Computed values

Task: estimate the rev-vdW-DF2, at 0 K, by one route result for Sr3Sn2GeTe6 (Pm).
Answer: Ps 26.8 μC/cm²

Task: estimate the r2SCAN+U, at 0 K, by one route result for Li2CdMnF6 (R3).
Answer: Ps 43.4 μC/cm²

Q: What does r2SCAN, at 0 K, by one route give for TlTaWO6 (Ima2)?
A: The Ps is 49.4 μC/cm².

Q: What does r2SCAN, at 0 K, by one route give for Ag2GeS3 (Cmc2_1)?
A: The Ps is 50.1 μC/cm².

Q: What does r2SCAN, at 0 K, by one route give for polar Dion–Jacobson phase CsNdNb2O7?
A: The Ps is 21.5 μC/cm².

Q: What does r2SCAN+rVV10, at 0 K, by one route give for K2TiOF4 (P4mm)?
A: The Ps is 14.7 μC/cm².

Task: estimate the vdW-DF-cx, at 0 K, by one route result for Ge5Te4I2 (C2).
Answer: Ps 32.3 μC/cm²

Task: estimate the r2SCAN+rVV10, at 0 K, by one route result for BiClF2 (R3m).
Answer: Ps 17.1 μC/cm²

Q: What does r2SCAN+rVV10, at 0 K, by one route give for 2H-LiNbSe2?
A: The Ps is 0.0 μC/cm².